Calculated properties

| Compound | Symmetry | Case | Functional | Remark | Result |
|---|---|---|---|---|---|
| Cu2GaAlO4 | P-3m1, #164 | self-trapped hole (STH) | r2SCAN meta-GGA | no self-trapped carrier was found | trapping energy 0.00 eV |
| CsYGeS4 | P2_1/m, #11 | - | r2SCAN+rVV10 | - | hole mass (along b) 0.42 m_e; hole mass (along a) 7.7 m_e |
| ScAl3C3 | P63/mmc | holes | HSE06 + spin-orbit coupling | - | Seebeck coefficient at 300 K (doping 1e+18 per cm³) 411 μV/K; Seebeck coefficient at 300 K (doping 1e+19 per cm³) 220 μV/K; Seebeck coefficient at 300 K (doping 1e+20 per cm³) 74 μV/K |
| Ge5Si2 | R3m | neutral Ge vacancy (site 3 of 10), 42-atom cell, Si-rich | DFT-LDA | doubtful: it includes the strain energy of another functional's geometry | formation energy 2.78 eV |
| C26H8F2N4S4 | P-1, #2 | - | r2SCAN+rVV10 | - | elastic constant (C11) 35.7 GPa; elastic constant (C12) 7.2 GPa; elastic constant (C13) 10.6 GPa; elastic constant (C22) 22.7 GPa; elastic constant (C23) 13.2 GPa; elastic constant (C33) 33.3 GPa |
| Ca2Sc2Ge2O | I4/mmm, #139 | - | r2SCAN meta-GGA | - | field gradient Vzz (O) 0.51 ×10²¹ V/m²; field gradient's asymmetry (O) 0.00; quadrupole coupling size (O) 0.319 MHz; highest NQR line (O) 0.096 MHz |
| CaLaCuGa(110) surface | F-43m, #216 | thickness t = 12.8 Å | DFT-LDA | doubtful: it includes the strain energy of another functional's geometry | surface energy 0.91 J/m2 |
| RaTi2O5 | Pnma, #62 | - | r2SCANh | - | electronic permittivity 4.14; lowest optical vibration at Γ 54 cm⁻¹; highest vibration at Γ, with the longitudinal shift 926 cm⁻¹ |
| calcium ferrite-type CaAl2O4 | Pnma, #62 | - | r2SCAN meta-GGA | - | electron Frohlich coupling 2.58; electron polaron binding 251 meV; electron polaron mass 1.7 m_e; hole Frohlich coupling 4.26; hole polaron binding 427 meV; mean longitudinal polar phonon 94 meV |
| AlCrO4 | Cmmm, #65 | - | HSE06 hybrid DFT | - | calculated least direct gap 0.87 eV |
| FrIBr2 | R-3m, #166 | - | r2SCAN+rVV10 | - | elastic constant (C11) 25.7 GPa; elastic constant (C12) 9.8 GPa; elastic constant (C13) 3.7 GPa; elastic constant (C33) 41.3 GPa; elastic constant (C44) 5.4 GPa; elastic constant (C14) 2.9 GPa |
| MnSeO4·5H2O | P-1, #2 | - | r2SCAN+U+rVV10 | - | energy above hull 14 meV/atom; density 2.49 g/cm³ |
| zinc-blende CdS | F-43m | Cd vacancy, in the growth that favours it most | r2SCAN with HSE06 band edges | further charges may be stable | formation energy with Fermi level at valence band top (charge +4) 0.99 eV; formation energy with Fermi level at valence band top (charge +3) 1.21 eV; formation energy with Fermi level at valence band top (charge +2) 1.25 eV; formation energy with Fermi level at valence band top (charge 0) 2.69 eV; formation energy with Fermi level at valence band top (charge -1) 3.36 eV; formation energy with Fermi level at valence band top (charge -2) 4.52 eV |
| La3Mg2RuO9 | P2_1/c, #14 | - | r2SCAN meta-GGA | - | electron density of states mass 10 m_e; effective density of conduction states at 300 K 8.2e+20 per cm³; distance to the next conduction band of its spin 0.00 eV; hole mass 18 m_e; hole density of states mass 10 m_e; effective density of valence states at 300 K 8.2e+20 per cm³ |
| MnCo | Pm-3m, #221 | biaxially strained by +1.2% in the (110) plane | r2SCAN meta-GGA | - | magnetic moment 2.03 μB/atom |
| LaMg2Ni2 | I4/mmm, #139 | - | r2SCAN meta-GGA | - | elastic constant (C11) 89.5 GPa; elastic constant (C12) 52.4 GPa; elastic constant (C13) 53.3 GPa; elastic constant (C33) 111 GPa; elastic constant (C44) 14.9 GPa; elastic constant (C66) 26.9 GPa |
| Pa2Se4I | Ima2, #46 | - | r2SCAN+rVV10 | - | states at Fermi level with spin-orbit coupling 0.48 per eV per atom |
| Cs2PtH4(100) surface | P4_2/mnm, #136 | thickness t = 9.1 Å | HSE06 hybrid DFT | - | surface ionization energy 4.92 eV |
| V4AuC2S | P-6m2, #187 | - | DFT (PBEsol) | - | elastic constant C33 339.6 GPa; elastic constant C44 99.56 GPa; Poisson's ratio (Hill average) 0.295; longitudinal speed of sound in a polycrystal 6.550 km/s; transverse speed of sound in a polycrystal 3.533 km/s; elastic Debye temperature 520.0 K |
| Sr2Bi3(100) surface | Pnna, #52 | outermost layer Bi, subsurface 2 Sr and, on the other side, outermost layer 2 Bi, subsurface 2 Sr | r2SCAN+rVV10 | - | mean surface energy 0.56 J/m²; mean tensile surface stress averaged over directions 0.7 N/m |
| TiNbIr6 | P4/mmm, #123 | - | DFT (PBEsol) | - | lowest optical phonon at the zone centre (negative if imaginary) 112.5 cm⁻¹; resistivity from phonons at 300 K (in the basal plane) 9.504 μΩ cm; resistivity from phonons at 300 K (along c) 10.62 μΩ cm; electron-phonon coupling constant λ 0.273; electrons' mean free path at 300 K 11.63 nm |
| Sc3O2F5 | Pnma, #62 | - | r2SCAN meta-GGA | - | rms displacement along one axis at 0 K (Sc) 0.040 Å; rms displacement along one axis at 0 K (O) 0.052 Å; rms displacement along one axis at 0 K (F) 0.059 Å |
| RhGa/3C-SiC(001) | - | - | r2SCAN with HSE06 band edges | this method failed its lab check | electron barrier 0.90 eV; hole barrier 1.32 eV |
| Sr3P4 | Fdd2, #43 | - | r2SCAN+rVV10 and r2SCAN | - | elastic constant (C11) 86.4 GPa; elastic constant (C12) 29.3 GPa; elastic constant (C13) 24.0 GPa; elastic constant (C22) 82.5 GPa; elastic constant (C23) 31.3 GPa; elastic constant (C33) 94.4 GPa |
| InGa3Se4 | Pmm2, #25 | substitutional P impurity at the Se site (P_Se) (site 2 of 4), 1 of 16 replaced | r2SCAN+D3(BJ) | doubtful: the moment doesn't fit the electron count, so bands are partly filled on this k-mesh | net spin moment of the cell 0.562 μB; largest spin moment on one atom 0.176 μB |
| Pd2CuAg | R3m, #160 | - | r2SCAN meta-GGA | - | mean Bader basin volume (Pd) 15.9 Å³; mean Bader basin volume (Cu) 11.7 Å³; mean Bader basin volume (Ag) 15.4 Å³ |
| TiMo3Se8 | Pmm2, #25 | substitutional Sb impurity at the Se site (Sb_Se) (site 3 of 4), 1 of 16 replaced | DFT-LDA | - | density of states within about 0.4 eV of the Fermi level 0.554 states/eV per atom |
| Zr4Pd2N | Fd-3m, #227 | - | r2SCAN meta-GGA | - | mean Bader basin volume (Zr) 14.9 Å³; mean Bader basin volume (Pd) 24.7 Å³; mean Bader basin volume (N) 12.7 Å³ |
| Hf3Ni4Bi2Sb2 | I-42m | at 300 K | r2SCAN meta-GGA | - | lattice thermal conductivity within one 100 nm grain (a) 3.9 W/(m K); lattice thermal conductivity within one 100 nm grain (b) 3.9 W/(m K); lattice thermal conductivity within one 100 nm grain (c) 3.7 W/(m K) |
| P63/mmc Sm(0001) on C2/c ZnSiO3(110) | - | - | r2SCAN+rVV10 | this method failed a lab check: work of separation | work of separation 2.62 J/m² |
| L12 VPd3 | - | - | r2SCAN meta-GGA | - | magnetisation 0.00 T; size of the spin polarisation at Fermi level 0.00 %; lead of parallel spins over the best other order -22 meV per magnetic atom |
| PbMg2Se2Te | Immm, #71 | - | HSE06 hybrid DFT | - | calculated band gap 1.07 eV |